Calculated properties

compound & space group & case & functional & result \\
\hline
LiMgPO4 & Pnma & holes & HSE06 with spin–orbit coupling & Seebeck coefficient S at T = 600 K and doping concentration 1e+18 cm⁻³ 750 μV K⁻¹; Seebeck coefficient S at T = 600 K and doping concentration 1e+19 cm⁻³ 552 μV K⁻¹; Seebeck coefficient S at T = 600 K and doping concentration 1e+20 cm⁻³ 356 μV K⁻¹; Seebeck coefficient S at T = 600 K and doping concentration 1e+21 cm⁻³ 177 μV K⁻¹ \\
BiInLa$_{2}$ & Cmcm & - & r2SCAN+rVV10 & band center ε_5p − E$_{F}$ of occupied In states -1.23 eV; occupation n_6s per Bi atom 1.6; band center ε_6s − E$_{F}$ of occupied Bi states -10.52 eV; occupation n_6p per Bi atom 3.7; band center ε_6p − E$_{F}$ of occupied Bi states -2.03 eV \\